{"compound": "Mn₂CoAl", "space_group": "F-43m, #216", "system": "under biaxial strain of +1.5% in the (110) plane, other dimensions fixed", "method": "PBEsol+DMFT", "max. long-lived d moment (PM state) [Bohr magnetons]": 3.298, "maximum equal-time d-shell moment [Bohr magnetons]": 3.520}
{"compound": "C₈H₂₀Cl₄CuN₂O₄", "space_group": "P2₁/c, #14", "method": "r2SCAN+rVV10", "dNN(H–O) [angstrom]": 1.02, "dNN(N–H) [angstrom]": 1.03, "dNN(H–C) [angstrom]": 1.09, "dNN(C–O) [angstrom]": 1.23, "dNN(H–Cl) [angstrom]": 2.14, "dNN(Cu–Cl) [angstrom]": 2.29}
{"compound": "TiCuSn₄", "space_group": "P4/mcc, #124", "method": "DFT-r2SCAN", "magnetic moment on the titanium atom [Bohr magnetons]": 0.84}
{"compound": "Mg4InSn", "space_group": "P4/mmm", "method": "DFT-r2SCAN", "5s orbital population per In atom (occupied states)": 1.6, "band center ε_5s − EF of occupied In states [eV]": -5.82, "5p orbital population per In atom (occupied states)": 3.9, "band center ε_5p − EF of occupied In states [eV]": -1.78, "5s orbital population per Sn atom (occupied states)": 1.7, "band center ε_5s − EF of occupied Sn states [eV]": -7.62}